Simulation summary

| compound | space group | functional | result |
|---|---|---|---|
| As2B5PSb2 | I-4m2, no. 119 | vdW-DF | unit-cell volume (20 atoms) 319.9 Å³; volume per atom 15.99 Å³ |
| CsP2Sb | Fd-3m, no. 227 | DFT-PBEsol | unit-cell volume 1535 Å³; number of atoms in the cell 32; volume per atom 47.98 Å³ |
| In2Li2Se6Si | Cc, no. 9 | rev-vdW-DF2 | unit-cell volume (Z = 4) 1116 Å³ |
| InGaAs2 | R-3m | DFT-PBE | unit-cell volume (hexagonal axes) 259.3 Å³; number of formula units Z 3 |
| NiSe2 | P-3m1 | r²SCAN+rVV10 | unit-cell volume (3 atoms) 54.46 Å³ |
| Heusler AlNi2V | - | DFT-PBE | unit-cell volume 195.2 Å³; number of atoms in the cell 16 |
| O4TaV | Pnc2, no. 30 | r²SCAN+rVV10 | unit-cell volume (Z = 2) 130.2 Å³; volume per atom 10.85 Å³ |
| In | Fm-3m | DFT-PBEsol | unit-cell volume (4 atoms) 101.7 Å³ |